Calculations on Ti₂NbN₃ (Pmmn, No. 59) with GGA-PBEsol yield a cell volume V of 116.6 Å³ and a number of formula units Z of 2.
Calculations on ZrSnS4 (P2/m) with PBE+D3(BJ) yield a unit-cell volume (6 atoms) of 133.8 Å³.
With r2SCAN+rVV10, we obtain for Ti₄TaN₄ (I4/m, No. 87) a volume of the conventional unit cell of 190.1 Å³, a number of formula units Z of 2 and a volume per atom of 10.56 Å³.
Calculations on V₃Se₃I (P3m1, No. 156) with r2SCAN+D4 yield a unit-cell volume of 152.7 Å³, a number of atoms in the cell of 7 and a volume per atom of 21.81 Å³.
Calculations on TaO2 (P-3m1) with SCAN+rVV10 yield a cell volume V of 37.02 Å³, a number of atoms in the cell of 3 and a volume per atom of 12.34 Å³.
Calculations on ICl (iodine monochloride) (P2₁/c, No. 14) with PET-MAD (a learned potential that was trained on r2SCAN), at its own relaxed structure and not DFT's yield a unit-cell volume (16 atoms) of 587.7 Å³ and a volume per atom of 36.73 Å³.
Calculations on Fe₂CoRh (Pmma, No. 51) with r²SCAN yield a volume of the unit cell (8 atoms) of 99.92 Å³.
Calculations on NbReGe₂Si₂ (Cm, No. 8) with GGA-PBEsol yield a unit cell volume (12 atoms) of 172.4 Å³.